{"compound": "YGaBr6", "space_group": "Fm-3m", "method": "AM05", "bulk elastic modulus [GPa]": 33}
{"compound": "Y4InGa3Se2", "space_group": "Pm", "method": "DFT-HSE06", "formation energy [eV/atom]": -1.24}
{"compound": "interface of Al0.625In0.375As with In0.3125Al0.5625Ga0.125As0.0625P0.9375, pseudomorphic on GaAs(110)", "method": "HSE06 + SOC", "conduction-band edge of the second layer above that of the first layer [eV]": 0.084, "valence-band edge of the first layer above that of the second layer [eV]": 0.571, "calculated band gap of the first layer [eV]": 1.489, "calculated band gap of the second layer [eV]": 2.144}
{"compound": "TlPd2F8", "space_group": "C2/c", "method": "DFT-r2SCAN", "average QTAIM charge of Tl [e]": 1.94, "average QTAIM charge of Pd [e]": 1.40, "average QTAIM charge of F [e]": -0.59}